LDA predicts that trigonal MoTiN (No. 156) has a volume of the conventional unit cell (Z = 1) of 35.36 Å³.
PET-OMat-S (machine-learned potential) gives monoclinic InPdSr (No. 12) a volume of the conventional unit cell of 318.9 Å³, a number of atoms in the cell of 12 and a volume per atom of 26.57 Å³.
GGA-PBE gives rhombohedral NbBiAgLiO₆ (No. 146) a volume of the conventional unit cell (hexagonal axes) of 386.8 Å³ and a number of formula units Z of 3.
rev-vdW-DF2 gives cubic cesium (No. 229) a volume of the conventional unit cell of 213.4 Å³ and a number of atoms in the cell of 2.
GGA-PBEsol gives monoclinic ZnNaO₄ (No. 10) a volume of the conventional unit cell (Z = 1) of 64.18 Å³ and a volume per atom of 10.70 Å³.
GGA-PBEsol predicts that SrAgCu2 (R3m) has a volume of the conventional unit cell (hexagonal axes) of 253.1 Å³ and a number of formula units Z of 3.
PBEsol+D3(BJ) gives monoclinic AgLaSeTe (No. 14) a volume of the conventional unit cell (Z = 4) of 396.8 Å³.
r²SCAN predicts that Cs2NdBiO5 (Imma) has a volume of the conventional unit cell of 782.3 Å³ and a number of formula units Z of 4.
HSE06 gives tetragonal MoLu₂O₆ (No. 121) a volume of the conventional unit cell (Z = 2) of 244.5 Å³.
LDA predicts that Ti2Ni-type CoHf₂ has a volume of the conventional unit cell (96 atoms) of 1619 Å³ and a volume per atom of 16.86 Å³.
HSE06 gives double perovskite TaLa₂LiO₆ a volume of the conventional unit cell of 259.2 Å³ and a number of atoms in the cell of 20.
GGA-PBEsol gives orthorhombic Ni₂La₂SrBaO₈ (No. 38) a volume of the conventional unit cell of 364.6 Å³ and a number of atoms in the cell of 28.
BEEF-vdW predicts that tetragonal InCuY₂ (No. 123) has a volume of the conventional unit cell (4 atoms) of 96.70 Å³.
MACE-MPA-0 (machine-learned potential) predicts that rhombohedral V₃HfC₃Si (No. 160) has a volume of the conventional unit cell (hexagonal axes) of 270.4 Å³, a number of atoms in the cell of 24 and a volume per atom of 11.27 Å³.
HSE06 predicts that Sc4Ni4Ga3Si (P2/m) has a volume of the conventional unit cell of 178.4 Å³, a number of atoms in the cell of 12 and a volume per atom of 14.86 Å³.
r²SCAN predicts that hexagonal Nb₂CP (No. 194) has a volume of the conventional unit cell (8 atoms) of 109.3 Å³.